Simulation summary

r2SCAN meta-GGA run on Y2IrPtC (P4/mmm, no. 123) finished: real part of the dielectric constant at a wavelength of 633 nm = -0.44, imaginary permittivity ε″ at 633 nm = 14
r2SCAN shifted to the HSE06 gap run on Fr2AmO2F4 (C2/m, no. 12) finished: n at 589 nm along the indicatrix axis 39° from the crystallographic c axis = 1.59, refractive index nb at 589 nm = 1.62, 589 nm refractive index along an indicatrix axis inclined at 39° to a = 1.82
r2SCAN meta-GGA run on EuHg (Pm-3m, no. 221) finished: unscreened Drude plasma frequency ħω_p = 4.22 eV, lowest plasmon energy = 6.41 eV, plasmonic quality factor −ε1/ε2 at 633 nm = 0.46, solar absorptance of an opaque sample = 37 %, visible transmittance T_vis at a film thickness of 10 nm = 34 %, mean interband ε″ (800–2500 nm) = 37
r2SCAN + spin-orbit coupling run on Fr2MnTe2 (Ibam, no. 72) finished: magnetic anisotropy energy density = 0.028 MJ/m³, E_MAE = 0.038 meV per magnetic atom